Computed values

At the r2SCAN level, Zr2FeZn3 (R-3m) shows a total magnetic moment of 0.55 μB/formula unit. At the HSE06+D3 level, rhombohedral Sn11WS24 (#148) shows a total magnetic moment of 0.00 μB/formula unit. At the PBEsol+SOC level, Co7Pt (Fm-3m) shows a total magnetic moment of 11.84 μB/formula unit. According to r2SCAN, triclinic TmIn3Al8P12 (#1) (remark: 4f moments left out) has a total magnetic moment of 0.00 μB/formula unit. According to r2SCAN, tetragonal Be2GaPN4 (#121) has a total magnetic moment of 0.00 μB/formula unit. According to r2SCAN, hexagonal YPtSb (#186) has a total magnetic moment of 0.00 μB/formula unit. At the r2SCAN level, tetragonal La2PdAl4Ge2 (#139) shows a total magnetic moment of 0.00 μB/formula unit. At the r2SCAN+rVV10 level, tetragonal Cd2PI (#115) shows a total magnetic moment of 0.00 μB/formula unit. At the r2SCAN+rVV10 level, rhombohedral HfFe3Ag2As4 (#166) (remark: the magnetic order is undecided) shows a total magnetic moment of 6.37 μB/formula unit. At the r2SCAN level, orthorhombic Pt3Ni5 (#65) shows a total magnetic moment of 5.18 μB/formula unit. At the r2SCAN+rVV10 level, trigonal CuHfSnO5 (#156) shows a total magnetic moment of 0.00 μB/formula unit. At the r2SCAN+rVV10 level, BeInF3 (Pca21) shows a total magnetic moment of 0.00 μB/formula unit. According to r2SCAN, Laves phase U2Fe3Ge has a total magnetic moment of 1.99 μB/formula unit. According to PBEsol, thiospinel FeIn2S4 (remark: other calculations of this phase find no net moment) has a total magnetic moment of 4.00 μB/formula unit. At the r2SCAN+rVV10 level, monoclinic LaBiTe3 (#12) shows a total magnetic moment of 0.00 μB/formula unit. According to r2SCAN, Nb5Sb4 (I4/m) has a total magnetic moment of 0.00 μB/formula unit.